* A15 V3Si (space group Pm-3n), -3% uniaxial strain along [110], other dimensions held: HSE06 lowest optical-branch frequency at the BZ center (negative for an imaginary mode) -80.21 cm-1
* tetragonal WPd2Ag (space group P4/mmm), +1.5% biaxial strain in the (001) plane: MACE-MPA-0 (machine-learned potential) lowest optical-branch frequency at the BZ center (negative for an imaginary mode) 80.07 cm-1
* orthorhombic Pd4Al3 (space group Immm): r2SCAN lowest optical-branch frequency at the BZ center (negative for an imaginary mode) 51.52 cm-1
* antiperovskite Ca3SnO (space group Pm-3m), +1.5% biaxial strain in the (111) plane: r2SCAN lowest optical-branch frequency at the BZ center (negative for an imaginary mode) 95.09 cm-1
* orthorhombic La2BiSb2 (space group Immm): r2SCAN lowest optical-branch frequency at the BZ center (negative for an imaginary mode) 57.91 cm-1
* orthorhombic LiSb3O4F2 (space group Amm2): PBEsol lowest optical-branch frequency at the BZ center (negative for an imaginary mode) -109.3 cm-1, average electronic part of the relative permittivity 4.244, static refractive index n(0) averaged over directions 2.060
* In7PAs5Sb (space group R3m): PBEsol (remark: metallic, and in good metals electrons carry most of the heat; the lattice part leaves out scattering by electrons, so may be too high) lowest optical-branch frequency at the BZ center (negative for an imaginary mode) 22.71 cm-1, isotropic average of the lattice thermal conductivity tensor at 300 K 9.618 W/m·K, lattice thermal conductivity perpendicular to the c axis at 300 K 10.24 W/m·K, orientation-averaged phonon thermal conductivity at 300 K for isotopically pure material 9.640 W/m·K
* rhombohedral ordered LiMg0.5Hg0.5F3 (space group R3), +3% uniaxial strain along [0001], other dimensions held: r2SCAN lowest optical-branch frequency at the BZ center (negative for an imaginary mode) 98.82 cm-1, average electronic part of the relative permittivity 2.366, static refractive index n(0) averaged over directions 1.538, birefringence n∥ − n⊥ relative to the optic axis -0.010
* trigonal ordered HgSe0.375Te0.625 (space group P3m1): PET-OMAD-S (machine-learned potential) lowest optical-branch frequency at the BZ center (negative for an imaginary mode) 11.15 cm-1
* tetragonal Ni2AgZn (space group P4/mmm), at 6 GPa: vdW-DF2 lowest optical-branch frequency at the BZ center (negative for an imaginary mode) 133.3 cm-1
* monoclinic C34H28N4 (space group C2/m), at 6 GPa: HSE06+D3(BJ) lowest optical-branch frequency at the BZ center (negative for an imaginary mode) -83.47 cm-1
* WMoTiC3 (space group P-6): BEEF-vdW lowest optical-branch frequency at the BZ center (negative for an imaginary mode) 153.8 cm-1